DFT results

compound & space group & theory & ΔHf [eV atom⁻¹] \\
\hline
triclinic Tl₃WBr₂Cl₆ & P1̄ & r²SCAN+U+rVV10 & -0.95 \\
monoclinic ordered Sc₂P₀.₅As₀.₅Bi & P2/m & MACE-MPA-0 (machine-learned potential) & -1.04 \\
tetragonal Nb₁₇V₆Tc₈O₁₆ & P4mm & r2SCAN & -1.60 \\
tetragonal TiTa₂Cr & P4/mmm & r2SCAN & 0.11 \\
orthorhombic SrHgAl & Imm2 & r2SCAN & -0.46 \\
monoclinic Sm₂Mn₃Sb₄S₁₂ & C2/m & r²SCAN, corrected for spin-orbit coupling & -1.02 \\
tetragonal CsKNp₂O₇ & P4/mmm & r²SCAN+U & -2.76 \\
tetragonal SrPtSn₃ & I4mm & r2SCAN & -0.65 \\
Ga3Al2N5 & I-4m2 & LDA & -1.19 \\
Pt9MgAl2 & P-3m1 & PBEsol & -0.66 \\
hexagonal ReCN & P6̄m2 & r2SCAN & 0.14 \\
cubic Nb₆Co₁₆Ge₇ & Fm3̄m & r2SCAN & -0.21 \\